1. Ca2Co2GeC in Immm: r²SCAN Ca 3d projected DOS at the Fermi level (states/eV per Ca atom) 0.070, Co 3d projected DOS at the Fermi level (states/eV per Co atom) 0.27, Ge 4s projected DOS at the Fermi level (states/eV per Ge atom) 0.013, Ge 4p projected DOS at the Fermi level (states/eV per Ge atom) 0.23, C 2p projected DOS at the Fermi level (states/eV per C atom) 0.071
2. Sr2ZrPd3As4 in No. 115: r²SCAN Sr 4d projected DOS at the Fermi level (states/eV per Sr atom) 0.20, Zr 4d projected DOS at the Fermi level (states/eV per Zr atom) 1.30, Pd 4d projected DOS at the Fermi level (states/eV per Pd atom) 0.20, As 4s projected DOS at the Fermi level (states/eV per As atom) 0.029, As 4p projected DOS at the Fermi level (states/eV per As atom) 0.19
3. BaPtBi2 in Cmcm: r²SCAN+rVV10 Ba 5d projected DOS at the Fermi level (states/eV per Ba atom) 0.25, Pt 5d projected DOS at the Fermi level (states/eV per Pt atom) 0.23, Bi 6s projected DOS at the Fermi level (states/eV per Bi atom) 0.032, Bi 6p projected DOS at the Fermi level (states/eV per Bi atom) 0.36
4. Fe3IrSi4 in R3: r²SCAN Fe 3d projected DOS at the Fermi level (states/eV per Fe atom) 0.91, Ir 5d projected DOS at the Fermi level (states/eV per Ir atom) 0.30, Si 3p projected DOS at the Fermi level (states/eV per Si atom) 0.11
5. Co3CdN in No. 221: r²SCAN Co 3d projected DOS at the Fermi level (states/eV per Co atom) 0.77, Cd 4d projected DOS at the Fermi level (states/eV per Cd atom) 0.020, N 2p projected DOS at the Fermi level (states/eV per N atom) 0.11
6. Sr4LaCo5O15 in No. 5: r²SCAN+U Sr 4d projected DOS at the Fermi level (states/eV per Sr atom) 0.002, La 5d projected DOS at the Fermi level (states/eV per La atom) 0.003, La 4f projected DOS at the Fermi level (states/eV per La atom) 0.004, Co 3d projected DOS at the Fermi level (states/eV per Co atom) 0.18, O 2p projected DOS at the Fermi level (states/eV per O atom) 0.15
7. V2MoFe in No. 123: r²SCAN V 3d projected DOS at the Fermi level (states/eV per V atom) 0.70, Mo 4d projected DOS at the Fermi level (states/eV per Mo atom) 0.23, Fe 3d projected DOS at the Fermi level (states/eV per Fe atom) 0.46
8. AgCu2TeSe in No. 11: r²SCAN Ag 4d projected DOS at the Fermi level (states/eV per Ag atom) 0.11, Cu 3d projected DOS at the Fermi level (states/eV per Cu atom) 0.27, Te 5s projected DOS at the Fermi level (states/eV per Te atom) 0.010, Te 5p projected DOS at the Fermi level (states/eV per Te atom) 0.67, Se 4p projected DOS at the Fermi level (states/eV per Se atom) 0.62
9. Hf6ON in No. 148: r²SCAN Hf 5d projected DOS at the Fermi level (states/eV per Hf atom) 0.43, O 2p projected DOS at the Fermi level (states/eV per O atom) 0.036, N 2p projected DOS at the Fermi level (states/eV per N atom) 0.055
10. Rh4CuAl3 in No. 47: r²SCAN Rh 4d projected DOS at the Fermi level (states/eV per Rh atom) 0.59, Cu 3d projected DOS at the Fermi level (states/eV per Cu atom) 0.53, Al 3p projected DOS at the Fermi level (states/eV per Al atom) 0.10
11. PdAg2Au4 in Cmmm: r²SCAN Pd 4d projected DOS at the Fermi level (states/eV per Pd atom) 0.60, Ag 4d projected DOS at the Fermi level (states/eV per Ag atom) 0.035, Au 5d projected DOS at the Fermi level (states/eV per Au atom) 0.095
12. ZrV2P in Cmcm: r²SCAN Zr 4d projected DOS at the Fermi level (states/eV per Zr atom) 0.33, V 3d projected DOS at the Fermi level (states/eV per V atom) 0.68, P 3p projected DOS at the Fermi level (states/eV per P atom) 0.031
13. InSn5 in No. 2: r²SCAN In 5s projected DOS at the Fermi level (states/eV per In atom) 0.084, In 5p projected DOS at the Fermi level (states/eV per In atom) 0.29, Sn 5s projected DOS at the Fermi level (states/eV per Sn atom) 0.072, Sn 5p projected DOS at the Fermi level (states/eV per Sn atom) 0.37
14. Ni4Pt4Cu5 in I4/m: r²SCAN Ni 3d projected DOS at the Fermi level (states/eV per Ni atom) 1.21, Pt 5d projected DOS at the Fermi level (states/eV per Pt atom) 0.58, Cu 3d projected DOS at the Fermi level (states/eV per Cu atom) 0.20
15. CaLaIrPd in No. 216: r²SCAN Ca 3d projected DOS at the Fermi level (states/eV per Ca atom) 0.11, La 5d projected DOS at the Fermi level (states/eV per La atom) 0.19, La 4f projected DOS at the Fermi level (states/eV per La atom) 0.022, Ir 5d projected DOS at the Fermi level (states/eV per Ir atom) 0.20, Pd 4d projected DOS at the Fermi level (states/eV per Pd atom) 0.080
16. BiMnIrO6 in No. 102: r²SCAN+U Bi 6s projected DOS at the Fermi level (states/eV per Bi atom) 0.057, Bi 6p projected DOS at the Fermi level (states/eV per Bi atom) 0.017, Mn 3d projected DOS at the Fermi level (states/eV per Mn atom) 0.21, Ir 5d projected DOS at the Fermi level (states/eV per Ir atom) 0.34, O 2p projected DOS at the Fermi level (states/eV per O atom) 0.079